DFT results

At the DFT (r2SCAN) level, Ba1 Ca2 La1 Ru1 (space group P4/mmm) shows a spectral extent of optical hyperbolicity of 0.00 eV and an average interband ε₂ between 800 and 2500 nm of 28.
According to DFT (r2SCAN), Mo1 Rh5 Zn4 (space group P4/mmm) has a spectral extent of optical hyperbolicity of 0.00 eV and an average interband ε₂ between 800 and 2500 nm of 33.
At the DFT (r2SCAN) level, LaY4Pd5 (space group P4/mmm) shows a spectral extent of optical hyperbolicity of 0.00 eV and an average interband ε₂ between 800 and 2500 nm of 15.
At the DFT (r2SCAN) level, Bi1 In6 Mg5 (space group Immm) shows a spectral extent of optical hyperbolicity of 0.00 eV and an average interband ε₂ between 800 and 2500 nm of 83.
At the DFT (r2SCAN) level, In1 Sr4 Zn3 (space group I4/mmm) shows a spectral extent of optical hyperbolicity of 0.00 eV and an average interband ε₂ between 800 and 2500 nm of 29.
According to DFT (r2SCAN), As1 Pr1 Se1 (space group P4/nmm) has a spectral extent of optical hyperbolicity of 1.79 eV and an average interband ε₂ between 800 and 2500 nm of 10.
At the DFT (r2SCAN) level, Ga1 Ru1 Y2 (space group P4/mmm) shows a spectral extent of optical hyperbolicity of 0.00 eV and an average interband ε₂ between 800 and 2500 nm of 20.
According to DFT (r2SCAN), Ca3 Ir1 (space group Pnma) has a spectral extent of optical hyperbolicity of 0.00 eV and an average interband ε₂ between 800 and 2500 nm of 27.
At the DFT (r2SCAN) level, Ba1 Cu1 Ni1 Si1 (space group P63mc) shows a spectral extent of optical hyperbolicity of 0.00 eV and an average interband ε₂ between 800 and 2500 nm of 19.
According to DFT (r2SCAN), Fe2 Ni1 Pt3 (space group P4/mmm) has a spectral extent of optical hyperbolicity of 0.00 eV and an average interband ε₂ between 800 and 2500 nm of 29.
According to DFT (r2SCAN), In1 Pt1 Sb1 (space group P4/nmm) has a spectral extent of optical hyperbolicity of 0.00 eV and an average interband ε₂ between 800 and 2500 nm of 26.
At the DFT (r2SCAN) level, CrRuRh2 (space group I4/mmm) shows a spectral extent of optical hyperbolicity of 0.00 eV and an average interband ε₂ between 800 and 2500 nm of 76.
At the DFT (r2SCAN) level, Au2 In3 Y3 (space group P-62m) shows a spectral extent of optical hyperbolicity of 0.00 eV and an average interband ε₂ between 800 and 2500 nm of 40.
At the DFT (r2SCAN) level, Sc4GeC2Sb (space group P-6m2) shows a spectral extent of optical hyperbolicity of 0.29 eV and an average interband ε₂ between 800 and 2500 nm of 16.
According to DFT (r2SCAN), Hf1 Ni1 P2 (space group P4/nmm) has a spectral extent of optical hyperbolicity of 0.00 eV and an average interband ε₂ between 800 and 2500 nm of 43.
According to DFT (r2SCAN), Cu1 Pd3 Sr4 (space group Pmm2) has a spectral extent of optical hyperbolicity of 0.00 eV and an average interband ε₂ between 800 and 2500 nm of 19.
According to DFT (r2SCAN), ordered Ba2.5Sr0.5Zn2 (space group P4/mmm) has a spectral extent of optical hyperbolicity of 0.00 eV and an average interband ε₂ between 800 and 2500 nm of 30.
According to DFT (r2SCAN), Ge1 La2 Pd4 Sn3 (space group P-4m2) has a spectral extent of optical hyperbolicity of 0.00 eV and an average interband ε₂ between 800 and 2500 nm of 31.
According to DFT (r2SCAN), Pt6 Si1 Zn5 (space group Immm) has a spectral extent of optical hyperbolicity of 0.00 eV and an average interband ε₂ between 800 and 2500 nm of 26.
According to DFT (r2SCAN), Ag2 Y1 Zn10 (space group Fmmm) has a spectral extent of optical hyperbolicity of 0.00 eV and an average interband ε₂ between 800 and 2500 nm of 53.